{"formula": "MgPdAgGe", "sg": "F-43m, cubic", "xc": "DFT (r2SCAN)", "E_above_hull [meV per atom]": 117, "cohesive energy [eV atom⁻¹]": 3.41, "Fermi-level density of states [per eV per atom]": 0.26, "Sommerfeld parameter γ from the bare DOS at EF [mJ/(mol K²)]": 2.44, "mass density [g/cm^3]": 7.95}
{"formula": "RhPt", "sg": "Pmmn, orthorhombic", "xc": "PBEsol+DMFT", "linear specific heat coefficient γ [mJ/(mol K²)]": 9.488}
{"formula": "Mn3Fe", "sg": "I4/mmm, tetragonal", "xc": "DFT (r2SCAN)", "E_above_hull [meV per atom]": 57, "cohesive energy [eV atom⁻¹]": 3.53, "Fermi-level density of states [per eV per atom]": 0.50, "Sommerfeld parameter γ from the bare DOS at EF [mJ/(mol K²)]": 4.72, "mass density [g/cm^3]": 6.86}
{"formula": "Sr2Ag6Zn", "sg": "P-3m1", "xc": "DFT (r2SCAN)", "E_above_hull [meV per atom]": 58, "cohesive energy [eV atom⁻¹]": 2.65, "Fermi-level density of states [per eV per atom]": 0.32, "Sommerfeld parameter γ from the bare DOS at EF [mJ/(mol K²)]": 6.84, "mass density [g/cm^3]": 7.42}
{"formula": "LaMgZr2", "sg": "P4mm", "xc": "DFT (r2SCAN)", "E_above_hull [meV per atom]": 109, "cohesive energy [eV atom⁻¹]": 4.21, "Fermi-level density of states [per eV per atom]": 1.11, "Sommerfeld parameter γ from the bare DOS at EF [mJ/(mol K²)]": 10.44, "mass density [g/cm^3]": 5.45}
{"formula": "SrRh6B4", "sg": "P6/mmm, hexagonal", "xc": "DFT (r2SCAN)", "E_above_hull [meV per atom]": 57, "cohesive energy [eV atom⁻¹]": 5.85, "Fermi-level density of states [per eV per atom]": 0.28, "Sommerfeld parameter γ from the bare DOS at EF [mJ/(mol K²)]": 7.3, "mass density [g/cm^3]": 8.04}
{"formula": "MnHf2O5", "sg": "Cmcm, orthorhombic", "xc": "PET-OMat, harmonic, on a structure that the potential relaxed and DFT didn't", "upper-to-lower edge frequency ratio of the lowest phonon band gap (machine-learning potential, 1 if no gap)": 1, "ZPE (MLIP) [meV per atom]": 61.1, "MLIP vibrational entropy S_vib at 298 K [J/(mol K)]": 172.0}
{"formula": "Ru4AlSn3", "sg": "Im-3m, cubic", "xc": "DFT-PBEsol", "average linear CTE at 300 K [10⁻⁶/K]": 9.162, "Grüneisen constant γ at 300 K": 2.213, "isobaric heat capacity at 300 K [J/(mol K)]": 192.48, "entropy at 298.15 K [J/(mol K)]": 253.92}
{"formula": "Al2Se3", "sg": "Imm2, orthorhombic", "experiment": "Al2Se3 (hexagonal): standard entropy 154.8 J/(mol K) (298 K); Al2Se3 (phase not stated): heat capacity 28.195 cal/(mol K) (298 K)", "xc": "DFT-PBEsol", "lowest zone-center optical phonon frequency (negative if imaginary) [1/cm]": 50.75, "average linear CTE at 300 K [10⁻⁶/K]": 8.695, "Grüneisen constant γ at 300 K": 0.531, "isobaric heat capacity at 300 K [J/(mol K)]": 112.95, "entropy at 298.15 K [J/(mol K)]": 162.00}
{"formula": "YHf3N4", "sg": "P63/mmc, hexagonal", "xc": "DFT (r2SCAN)", "E_above_hull [meV per atom]": 39, "cohesive energy [eV atom⁻¹]": 7.20, "Fermi-level density of states [per eV per atom]": 0.28, "Sommerfeld parameter γ from the bare DOS at EF [mJ/(mol K²)]": 5.20, "mass density [g/cm^3]": 11.55, "SOC-corrected formation energy [eV atom⁻¹]": -1.905}
{"formula": "NiFeTe", "sg": "P-3m1, trigonal", "xc": "r2SCAN+rVV10", "E_above_hull [meV per atom]": 28, "cohesive energy [eV atom⁻¹]": 4.25, "Fermi-level density of states [per eV per atom]": 0.53, "Sommerfeld parameter γ from the bare DOS at EF [mJ/(mol K²)]": 3.72, "mass density [g/cm^3]": 7.54, "SOC-corrected formation energy [eV atom⁻¹]": -0.128}
{"formula": "FeVTe4", "sg": "C2/m, monoclinic", "xc": "r2SCAN+rVV10", "E_above_hull [meV per atom]": 89, "cohesive energy [eV atom⁻¹]": 3.55, "Fermi-level density of states [per eV per atom]": 0.50, "Sommerfeld parameter γ from the bare DOS at EF [mJ/(mol K²)]": 7.02, "mass density [g/cm^3]": 6.59, "SOC-corrected formation energy [eV atom⁻¹]": -0.236}